formula; symmetry; theory; result
Ca5SeS4; C2/m; DFT (r2SCAN); "Fröhlich electron-phonon coupling parameter for holes 1.85; hole polaron stabilization energy 78 meV; polaronic hole mass 0.96 m_0; average longitudinal optical (LO) phonon energy 41 meV"
Lu2S3; R-3c; DFT (r2SCAN); "Fröhlich electron-phonon coupling parameter for holes 1.74; hole polaron stabilization energy 68 meV; polaronic hole mass 1.1 m_0; average longitudinal optical (LO) phonon energy 38 meV"
BiAlO3; R3m; DFT (r2SCAN); "Fröhlich electron-phonon coupling parameter for holes 2.94; hole polaron stabilization energy 191 meV; polaronic hole mass 2.8 m_0; average longitudinal optical (LO) phonon energy 62 meV"
BaAu2(SO4)4; C2/m; DFT (r2SCAN); "Fröhlich electron-phonon coupling parameter for holes 11.5; average longitudinal optical (LO) phonon energy 44 meV"
W2MoS6; P3m1; r2SCAN+rVV10 and r2SCAN; "Fröhlich electron-phonon coupling parameter for holes 0.006; hole polaron stabilization energy 0.27 meV; polaronic hole mass 0.81 m_0"
ScBr3; R-3; r2SCAN+rVV10 and r2SCAN; "Fröhlich electron-phonon coupling parameter for holes 3.68; hole polaron stabilization energy 127 meV; average longitudinal optical (LO) phonon energy 33 meV"
BaTiOF4; Pbcm; DFT (r2SCAN); "Fröhlich electron-phonon coupling parameter for holes 9.64; average longitudinal optical (LO) phonon energy 54 meV"
Zn(N3)2; P21/c; r2SCAN+rVV10 and r2SCAN; "Fröhlich electron-phonon coupling parameter for holes 7.79; average longitudinal optical (LO) phonon energy 33 meV"
SnSb2Te4; R-3m; r2SCAN+rVV10 and r2SCAN; "Fröhlich electron-phonon coupling parameter for holes 0.189; hole polaron stabilization energy 2.8 meV; polaronic hole mass 0.092 m_0; average longitudinal optical (LO) phonon energy 15 meV"
TcP3; Pnma; DFT (r2SCAN); "Fröhlich electron-phonon coupling parameter for holes 0.358; hole polaron stabilization energy 16 meV; average longitudinal optical (LO) phonon energy 44 meV"
SrCa4O5; C2/m; DFT (r2SCAN); "Fröhlich electron-phonon coupling parameter for holes 3.78; hole polaron stabilization energy 265 meV; polaronic hole mass 3.7 m_0; average longitudinal optical (LO) phonon energy 66 meV"
POF; P2_1; r2SCAN+rVV10 and r2SCAN; "Fröhlich electron-phonon coupling parameter for holes 2.03; hole polaron stabilization energy 187 meV; polaronic hole mass 2.2 m_0; average longitudinal optical (LO) phonon energy 89 meV"